Calculated properties

| Formula | Space group | Functional | Remark | Result |
|---|---|---|---|---|
| rhombohedral NaScS₂ | R3̄m | optPBE-vdW | - | volume of the conventional unit cell (hexagonal axes, Z = 3) 244.2 Å³ |
| tetragonal Sc₂CrIr₉ | P4/mmm | r2SCAN | - | cell volume V (Z = 1) 176.4 Å³; volume per atom 14.70 Å³ |
| NiAs-type palladium monotelluride | - | LAK | - | volume of the unit cell (4 atoms) 93.20 Å³; volume per atom 23.30 Å³ |
| orthorhombic CaNi₂O₃(O₂) | Pmmn | r2SCAN | - | volume of the conventional unit cell 204.0 Å³; number of formula units Z 2; volume per atom 12.75 Å³ |
| cubic elemental magnesium | Fm3̄m | r2SCAN | - | unit cell volume 90.39 Å³; number of atoms in the cell 4; volume per atom 22.60 Å³ |
| tetragonal Nb₂Ru₃Co₃ | P4̄m2 | MACE-MPA-0 (machine-learned potential) | - | cell volume 109.3 Å³; number of atoms in the cell 8 |
| orthorhombic stannous sulfide | Pnma | HSE06+D3 | - | unit-cell volume 184.5 Å³; number of atoms in the cell 8 |
| tetragonal Pd₈Ga | I4/mmm | HSE06 | - | unit cell volume 266.0 Å³; number of atoms in the cell 18 |
| layered lithium cobaltate | R3̄m | SevenNet-0 (machine-learned potential) | - | unit-cell volume (hexagonal axes) 97.95 Å³; number of atoms in the cell 12; volume per atom 8.162 Å³ |
| tetragonal Ir₅Cu | P4/mmm | SevenNet-l3i5 (machine-learned potential) | - | volume of the conventional unit cell (Z = 1) 84.30 Å³; volume per atom 14.05 Å³ |
| orthorhombic TaCu₂ | Fmmm | r2SCAN | - | volume of the conventional unit cell 164.8 Å³; number of formula units Z 4 |
| wolframite-type scandium orthotantalate | - | MACE-MPA-0+D3(BJ) (machine-learned potential) | - | conventional cell volume (Z = 2) 141.1 Å³ |
| cubic HfZn | Pm3̄m | r2SCAN | - | conventional cell volume 35.32 Å³; number of formula units Z 1; volume per atom 17.66 Å³ |
| orthorhombic Ti₂N₂O | Cmc2₁ | PBEsol | - | conventional cell volume 324.3 Å³; number of formula units Z 4; volume per atom 16.21 Å³ |
| orthorhombic MgGaAlON₂ | Cmc2₁ | r2SCAN | - | unit cell volume 271.0 Å³; number of atoms in the cell 24 |
| tetragonal La₂MnIr₃P₄ | P4̄m2 | HSE06 | - | unit cell volume (Z = 1) 165.1 Å³ |
| orthorhombic dicalcium silicide | - | HSE06 | - | unit cell volume 332.9 Å³; number of formula units Z 4; volume per atom 27.74 Å³ |
| GaAl6NAs6 | Cm | r2SCAN | - | volume of the conventional unit cell (Z = 2) 575.0 Å³; volume per atom 20.54 Å³ |
| CoNiZn2 | P4/mmm | PBEsol | - | unit cell volume 45.96 Å³; number of formula units Z 1 |
| monoclinic K₃Cm(AsO₄)₂ | P2₁/m | r2SCAN | - | volume of the conventional unit cell (28 atoms) 436.8 Å³ |
| orthorhombic Sc₂ZrPt₃ | Immm | r2SCAN | - | cell volume (12 atoms) 225.4 Å³ |
| Ga2AlP3 | P3m1 | PBE | - | unit cell volume (6 atoms) 125.2 Å³; volume per atom 20.87 Å³ |
| orthorhombic Ag₂SnTe₂Se | Cmc2₁ | r2SCAN+rVV10 | - | cell volume (Z = 4) 745.7 Å³ |
| rhombohedral Sr₂Mg₁₆Ag | R3m | r2SCAN | - | unit-cell volume (hexagonal axes) 1437 Å³; number of atoms in the cell 57; volume per atom 25.21 Å³ |
| Ba2IrH5 | I4mm | PBEsol | - | cell volume V (Z = 2) 253.3 Å³ |
| hexagonal Ba₃Zn₂Ga₃Si | P6̄m2 | r2SCAN | - | unit cell volume 252.0 Å³; number of formula units Z 1 |
| orthorhombic Np₂Ni₃Si₅ | Ibam | r2SCAN | - | cell volume 608.0 Å³; number of atoms in the cell 40 |
| clathrate-I Ba₄Au₃Ge₂₀ | - | r2SCAN | - | unit cell volume (Z = 2) 1275 Å³; volume per atom 23.61 Å³ |
| rhombohedral In₃GaO₆ | R3̄ | HSE06 | - | unit cell volume (hexagonal axes) 729.0 Å³; number of atoms in the cell 60 |
| orthorhombic C₈H₁₀ | Pbca | rVV10 | doubtful: two programs disagree under rVV10 | cell volume V (72 atoms) 649.5 Å³ |
| monoclinic ScInTa₂O₈ | P2 | r2SCAN | - | unit cell volume 143.4 Å³; number of formula units Z 1 |
| cubic CaMgGa₂ | Fm3̄m | PBEsol | - | cell volume 330.9 Å³; number of formula units Z 4 |